Compound & Space group & System & Method & Remark & Result \\
\hline
SrAu4Bi & F-43m & - & DFT-r2SCAN & - & reflectance trough wavelength 620 nm; dip reflectance 51 % \\
Im$\bar{3}$m Fe(110)/P6$_{3}$mc AlN(10$\bar{1}$0) stack & - & - & r²SCAN+rVV10 & this method failed a lab check: work of separation & work of separation 2.75 J m-2 \\
La$_{4}$GeP$_{2}$ & Cmcm & - & r²SCAN+rVV10 & - & volume per atom 30.0 Å3/atom \\
La2BiTe & I41/amd & (110) surface, 9.2 Å film & WC & - & average DOS within approximately ±0.2 eV of the Fermi level 0.573 states/eV per atom \\
P2$_{1}$ Te$_{2}$O$_{5}$(001)/Fm$\bar{3}$m CsH(100) stack & - & - & r²SCAN+rVV10 & - & work of separation 1.16 J m-2; shortest distance across the interface 1.71 Å; interface dipole (ID) 4.04 eV \\
TaFe$_{3}$ & P4/mmm & - & DFT-r2SCAN & - & maximum atomic magnetic moment μ$_{max}$ 2.79 μ_B; saturation magnetisation μ_0M_s 1.18 T; absolute spin polarisation at the Fermi level 12 %; magnetic energy difference ΔE = E$_{other}$ − E$_{FM}$ (lowest-energy other order) 101 meV per magnetic atom \\
V$_{2}$Se$_{3}$ & C2/c & - & DFT-r2SCAN & - & mean Bader atomic volume of vanadium 10.6 Å^3; mean Bader atomic volume of selenium 26.2 Å^3 \\
K$_{2}$Na$_{2}$OSe & P4mm & +1.6% biaxial strain in the (100) plane & DFT-HSE06 & - & computed E$_{g}$^dir 2.669 eV \\
KAgCl$_{2}$ & P2$_{1}$/c & - & r²SCAN+rVV10 & - & splitting of the top two valence bands 0.11 eV \\
Li$_{2}$RuIn & F$\bar{4}$3m & - & DFT (LDA) & - & lowest q = 0 optical phonon frequency ν$_{opt}$ (minus sign if imaginary) 183.4 cm^-1 \\
WSi$_{2}$P$_{4}$ & P6$_{3}$/mmc & - & DFT-HSE06 & - & computed smallest direct band-gap energy E$_{g}$,dir 1.10 eV \\
WP$_{4}$(001) slab & C2/c & 5.4 Å film & rMS-RPBEl & - & average DOS within approximately ±0.2 eV of the Fermi level 0.550 states/eV per atom \\
BaCaZnBi$_{2}$ & Cmc2$_{1}$ & +1.5% biaxial strain in the (001) plane & DFT-PBEsol & without LO-TO splitting & highest phonon wavenumber at q = 0 (without LO–TO splitting) 215 cm^-1 \\
CsSeF$_{6}$ & R$\bar{3}$m & - & DFT-HSE06 & - & computed smallest direct band-gap energy E$_{g}$,dir 1.79 eV \\
C5H8LiNO4 & P1, No. 1 & - & r²SCAN+rVV10 & - & centre-to-centre layer separation in the crystal 7.47 Å; shortest distance between atoms in adjacent layers 1.82 Å \\
YMnC(102) slab & P4$_{2}$/nnm & - & DFT-r2SCAN & - & surface formation energy 1.59 J m-2 \\